Simulation summary

- ScC in Pmmn: r²SCAN, harmonic, at constant volume harmonic heat capacity C$_V$ at 298 K (r2SCAN) 37.6 J/(mol K)
- LaPaO$_4$ in I4$_1$/amd: r²SCAN, harmonic, at constant volume harmonic heat capacity C$_V$ at 298 K (r2SCAN) 122.4 J/(mol K)
- LuB2C2 in Pbam: r²SCAN, harmonic, at constant volume harmonic heat capacity C$_V$ at 298 K (r2SCAN) 68.0 J/(mol K)
- Ca$_3$AsN in Pnma: r²SCAN, harmonic, at constant volume harmonic heat capacity C$_V$ at 298 K (r2SCAN) 112.0 J/(mol K)
- Cd$_4$ZnTe$_5$ in I$\bar{4}$: r²SCAN+rVV10, harmonic, at constant volume harmonic heat capacity C$_V$ at 298 K (r2SCAN) 243 J/(mol K)
- TaV2C2 in R-3m: r²SCAN, harmonic, at constant volume harmonic heat capacity C$_V$ at 298 K (r2SCAN) 91.5 J/(mol K)
- MgIr$_3$ in Imm2: r²SCAN, harmonic, at constant volume harmonic heat capacity C$_V$ at 298 K (r2SCAN) 92.4 J/(mol K)
- Si$_2$Se in Cmcm: r²SCAN+rVV10, harmonic, at constant volume harmonic heat capacity C$_V$ at 298 K (r2SCAN) 62.7 J/(mol K)